| Compound | Symmetry | Method | Volume of the unit cell (40 atoms) [Å³] |
|---|---|---|---|
| Na5Ba2MnSi2 | Amm2, no. 38 | DFT-r2SCAN | 1362 |